DFT results

* tetragonal MgCs2H4 (I4/mmm, #139): r2SCAN strongest infrared line wavenumber 500 cm^-1, absolute infrared intensity of the most intense band 9203 km/mol, total infrared absorption intensity 12787 km/mol, frequency of the highest polar LO mode 1101 cm^-1
* monoclinic PmNdPr2N4 (P2/m, #10): r2SCAN (remark: 4f levels left out) E_hull 3 meV per atom, calculated density 7.52 g/cc
* rock-salt SnSe, -1.5% strain applied along the [111] axis: LDA lowest optical-branch frequency at the BZ center (negative for an imaginary mode) 42.97 cm^-1
* monoclinic Mn2Na3SbS6 (C2/m, #12): r2SCAN shifted to the HSE06 gap calculated optical absorption onset relative to Eg 0.09 eV, absorption threshold for vertical transitions at α = 10 μm⁻¹ 1.49 eV, coefficient of direct absorption for 589 nm light 1.5 per μm, maximum theoretical PV efficiency for a 0.5-micrometer-thick absorber (direct absorption only) 25.1 %
* CoAg2PdIn2 (P3m1): PET-OMat-S (machine-learned potential) (remark: without LO-TO splitting) maximum zone-center phonon frequency (no LO-TO splitting) 163 cm^-1
* Mg3Zr2TiN6 (C2/m): HSE06 + spin-orbit coupling undoped electrical conductivity over relaxation time along the best-conducting direction at 900 K 0.00027 ×10¹⁸ per Ω m s, σ/τ (no doping, second principal direction, T = 900 K) 0.00026 ×10¹⁸ per Ω m s, intrinsic conductivity per relaxation time σ/τ at 900 K along the least conductive axis 0.00022 ×10¹⁸ per Ω m s
* monoclinic C16H14Ag2CuN6 (C2/c, #15): r2SCAN+rVV10 shifted to the HSE06 gap n (λ = 589 nm, E at 28° to a) 1.61, refractive index for 589 nm light polarised parallel to the b-axis 1.84, refractive index n for 589 nm light polarised at 46° to the c axis 1.86
* tetragonal BiPd4Ba2Sb3 (P-4m2, #115): r2SCAN+rVV10 bandgap calculated with spin–orbit coupling (SOC) 0.00 eV
* tetragonal GaNiAuPt (P4/nmm, #129): mBEEF mean density of states in a window of roughly ±0.2 eV centred on EF 0.450 states/eV per atom
* Y2Mg3Al2 (Cmmm): r2SCAN volume 23.9 Å³ per atom
* LiYbCd (P-6m2), -1.5% uniaxial strain along [11-20]: r2SCAN mean density of states in a window of roughly ±0.2 eV centred on EF 0.674 states/eV per atom, strain energy 0.789 meV per atom, uniaxial tensile stress (negative in compression) -0.536 GPa
* monoclinic C10H4F2 (P21/c, #14): r2SCAN+rVV10 enthalpy of formation 0.06 eV atom⁻¹